[r2SCAN] HfNb3O6 (space group R-3): mean linear thermal expansion coefficient at 300 K within the full quasi-harmonic approximation (r2SCAN) = 3.6 ppm/K, proportion of the positive part of the thermal expansion coefficient α at 300 K cancelled by phonons with Grüneisen parameter γ < 0, from the r2SCAN functional = 4 %
[r2SCAN] AlNbO3 (space group Pmn2_1): mean linear thermal expansion coefficient at 300 K within the full quasi-harmonic approximation (r2SCAN) = 2.0 ppm/K, proportion of the positive part of the thermal expansion coefficient α at 300 K cancelled by phonons with Grüneisen parameter γ < 0, from the r2SCAN functional = 43 %